ZnNiO3 [R-3], temperature: 600, bands: hse06, doping: 21
functional: Boltzmann transport at a constant relaxation time (r²SCAN's bands fitted to HSE06's, with spin-orbit coupling)
Seebeck coefficient at 600 K and a hole concentration of 10²¹ cm⁻³ in the constant relaxation time approximation: 291 μV K⁻¹
conductivity effective mass m*c at 600 K for a hole concentration of 10²¹ cm⁻³: 3.91 m_e
Fermi surface complexity factor at a hole concentration of 10²¹ cm⁻³ and 600 K: 4.2
p-type PF_max (600 K, τ = 10 fs): 61.0 μW/(cm K²)
peak thermoelectric power factor (PF) for holes along the most favourable axis at 600 K with a constant relaxation time of 10 fs: 64.1 μW/(cm K²)
p-type PF_best/PF_worst at 600 K and the optimal doping for the best axis: 1.2